DFT results

* chalcopyrite CuInS2 (I-42d), +3% biaxial strain in the (001) plane, other dimensions held: SOGGA energy relative to the unstrained cell 16.91 meV/atom, mean in-plane stress, positive in tension 4.297 GPa
* SnTiKCl₆ (C2/c): HSE06 theoretical band gap 2.51 eV
* AuAg₂PS₄ (Fmm2): r2SCAN distance to the next valence band 0.19 eV
* KPuP2S7 (P21/c): r2SCAN and PBEsol+U strongest infrared line 464 cm-1, strongest infrared line's intensity 463 km/mol, total infrared intensity 3145 km/mol, highest polar longitudinal frequency 631 cm-1